First-principles data

At the r2SCAN meta-GGA level, β-MnB shows a total magnetic moment of 2.1 μB per formula unit. According to PBE+U, Nb4Mn2Na2O13 (C2/m) has a total magnetic moment of 0.00 μB per formula unit. At the r2SCAN meta-GGA level, Li3GaB2O6 (P-1) shows a total magnetic moment of 0.00 μB per formula unit. At the HLE17 level, PtCo8 (I4/mmm) shows a total magnetic moment of 14.3 μB per formula unit. According to r2SCAN+SOC, CoPd2Zn (P4mm) (remark: another spin order may be lower) has a total magnetic moment of 1.86 μB per formula unit. According to r2SCAN meta-GGA, Mg2Pr (P4/nmm) (remark: 4f moments left out; the magnetic order is undecided) has a total magnetic moment of 0.1 μB per formula unit. According to r2SCAN meta-GGA, Pt7Co2 (Fmmm) has a total magnetic moment of 6.48 μB per formula unit. At the r2SCAN meta-GGA level, CoNi3Si8 (Pm-3m) shows a total magnetic moment of 0.00 μB per formula unit.